Calculated properties

Formula  Space group  Method  Result
RbLaHf2S6  P4/mmm  DFT-PBEsol  unit cell volume 237.7 Å³; number of atoms in the cell 10
Y2IrIn  P4/mmm  DFT-PBEsol  volume of the unit cell 90.40 Å³; number of atoms in the cell 4